First-principles data

| compound | space group | system | method | remark | result |
|---|---|---|---|---|---|
| intermetallic Sc<sub>4</sub>PdAg<sub>2</sub>Al | R-3m | - | r²SCAN | - | field gradient Vzz (Al) -0.64 ×10²¹ V/m²; field gradient's asymmetry (Al) 0.00; quadrupole coupling size (Al) 2.27 MHz; highest NQR line (Al) 0.681 MHz |
| intermetallic V<sub>4</sub>Rh<sub>5</sub>In | P4/mmm | - | r²SCAN+SOC | - | magnetic anisotropy constant 0.31 MJ/m³; magnetic anisotropy energy 0.069 meV per magnetic atom |
| palladium vanadium sulfide PdV<sub>2</sub>S<sub>5</sub> | C2/m | - | r²SCAN | - | elastic constant (C11) 74.2 GPa; elastic constant (C12) 34.8 GPa; elastic constant (C13) 12.8 GPa; elastic constant (C22) 198 GPa; elastic constant (C23) 32.6 GPa; elastic constant (C33) 155 GPa |
| WO<sub>3</sub> (tungstic oxide) | Pbcm | - | r²SCAN shifted to the HSE06 gap | - | calculated onset above band gap 1.05 eV; onset of direct absorption at 10 per μm 3.90 eV; direct absorption at 589 nm 0.00 per μm; efficiency of an ideal solar cell 0.5 μm thick by direct absorption 1.9 % |
| alpha-copper niobate | - | (011) face, top layer O, then O and O | r²SCAN | - | calculated gap at face 0.93 eV |
| CoGaLa2Sb | P4/mmm, tetragonal | - | r²SCAN+rVV10 | - | interband ε2 (3 eV) 16; interband ε2 (5 eV) 7.9 |
| magnesium bismuth nitride Mg<sub>3</sub>BiN | C2/m | - | r²SCAN | - | field gradient Vzz (Bi) -66.7 ×10²¹ V/m²; field gradient's asymmetry (Bi) 0.59; quadrupole coupling size (Bi) 680 MHz; highest NQR line (Bi) 110 MHz |
| crystalline Nb<sub>3</sub>HfN<sub>4</sub> on an Al<sub>2</sub>O<sub>3</sub> substrate, with 2 interfacial O atoms per nm² | - | - | r²SCAN | a learned potential made the glass | work function of the parted electrode 4.732 eV; unrelaxed work of separation 3.110 J/m² |
| Ti2NiIr2CuAl2 | P-4m2 | - | r²SCAN | metallic, and in good metals electrons carry most of the heat | electronic thermal conductivity by Wiedemann Franz at 300 K 13 W/(m K); bulk over shear modulus 2.64; longitudinal sound speed 5.54 km/s; transverse sound speed 2.78 km/s; mean sound speed 3.11 km/s; Debye temperature 387 K; minimum lattice thermal conductivity 1.1 W/(m K) |
| Na5MoO4N | Cmcm | - | r²SCAN shifted to the HSE06 gap | - | onset of direct absorption at 1 per μm 4.21 eV; calculated onset above band gap 0.12 eV; onset of direct absorption at 10 per μm 4.36 eV; direct absorption at 589 nm 0.00 per μm; efficiency of an ideal solar cell 0.5 μm thick by direct absorption 0.0 % |
| rutile-type iridium dioxide | - | - | r²SCAN | - | field gradient Vzz (O) -9.27 ×10²¹ V/m²; field gradient's asymmetry (O) 0.17; quadrupole coupling size (O) 5.74 MHz; highest NQR line (O) 1.71 MHz |
| CsMnO4 | Pnma | - | r²SCAN | - | elastic constant (C11) 29.7 GPa; elastic constant (C12) 13.3 GPa; elastic constant (C13) 11.9 GPa; elastic constant (C22) 24.0 GPa; elastic constant (C23) 7.6 GPa; elastic constant (C33) 30.3 GPa |
| a-TeO<sub>2</sub> | - | H interstitial, mean over sites | HSE06 | this method missed its lab check; a learned potential made the glass | vertical level above valence band (charge 0 to +1) 1.01 eV; vertical level below conduction band (charge 0 to +1) 2.92 eV; vertical level above valence band (charge 0 to -1) 3.38 eV; vertical level below conduction band (charge 0 to -1) 0.53 eV |
| ordered SrS<sub>0.5</sub>Se<sub>0.5</sub> | P4/mmm | - | PBEsol on HSE06 bands+SOC | - | electron mobility at 300 K (mean over directions) 48.10 cm²/(V s); electron mobility at 300 K (in the basal plane) 49.38 cm²/(V s); electron mobility at 300 K (along c) 45.52 cm²/(V s) |
| Na<sub>2</sub>Ba<sub>2</sub>UO<sub>2</sub>S<sub>4</sub> | P-1 | vacant O site | DD-RSH-CAM | further charges may be stable | transition level above valence band (+2/0) 0.60 eV; transition level below conduction band (+2/0) 3.06 eV |
| MgAl<sub>2</sub>SiN<sub>4</sub> | I-42m | substitutional C on the N site | r²SCAN with HSE06 band edges | - | unpaired electrons (charge +2) 1; unpaired electrons (charge +1) 0.00; unpaired electrons (charge 0) 1; unpaired electrons (charge -1) 0.00 |